Simulation summary

At the LDA level, WReSe2Te2 (P3m1) shows a magnetic moment per formula unit of 0.02 μB. At the r2SCAN+rVV10 level, Nd4GeSe3 (No. 139) (remark: 4f moments left out) shows a total spin moment of 0.00 μB per formula unit. According to r2SCAN, LuAlCO (P3m1) has a total spin moment per formula unit of 0.00 μB. At the PBE level, CuBeP (No. 216) shows a total magnetic moment per formula unit of 0.00 μB. At the r2SCAN level, Ti2NbO6 (I41/amd) shows a total magnetic moment per formula unit of 0.00 μB. At the r2SCAN level, Ga2MoO6 (No. 60) shows a total magnetic moment of 0.00 μB per formula unit. According to r2SCAN+U+rVV10, C8H18Cl3FeN2O6 (No. 5) has a magnetic moment of 5.00 μB per formula unit. According to r2SCAN, Pt2TiO6 (No. 136) has a magnetic moment of 0.00 μB/formula unit. According to r2SCAN, Sc2Ir3Al (No. 65) has a total magnetic moment of 0.00 μB per formula unit. At the r2SCAN level, PuMnH8 (No. 225) shows a magnetic moment per formula unit of 4.73 μB. At the r2SCAN+rVV10 level, LaAuI2 (C2/m) shows a total spin moment of 0.00 μB per formula unit. At the r2SCAN+U level, BaSrMn2O6 (Fm-3m) shows a total magnetic moment of 0.00 μB per formula unit. At the r2SCAN level, AuCu3-type ScGa3 shows a net moment per formula unit of 0.00 μB. According to r2SCAN, Ca3NpHf2N6 (No. 12) has a magnetic moment of 0.00 μB per formula unit. According to r2SCAN, Na3PuO4(O2) (No. 14) has a total magnetic moment per formula unit of 0.00 μB. At the r2SCAN level, Co2Rh4AsP2 (No. 107) shows a net moment of 0.00 μB/formula unit. According to PBEsol, Mg2YCo2 (No. 139) has a magnetic moment of 0.45 μB per formula unit. According to r2SCAN+rVV10, RbFeS2 (C2/c) has a magnetic moment of 0.00 μB/formula unit. According to r2SCAN, FeTiTe (No. 216) has a magnetic moment of 0.00 μB/formula unit. At the r2SCAN+U level, iron sesquioxide (Fe2O3) (No. 74) shows a magnetic moment of 2.5 μB/formula unit. According to HSEsol, Ba2Mn2Sb2O (P63/mmc) (remark: not the ground state) has a magnetic moment of 9.99 μB per formula unit. At the PBEsol level, FePtF6 (P-31c) (remark: another spin order may be lower) shows a net magnetic moment per f.u. of 4.0 Bohr magnetons. At the r2SCAN+U level, Ca4Mn3SnO12 (P21/c) shows a net moment of 9.0 μB/formula unit. According to r2SCAN, Hf2FeCoNi2GaAl (No. 25) (remark: another spin order may be lower) has a net magnetic moment of 2.99 μB/formula unit.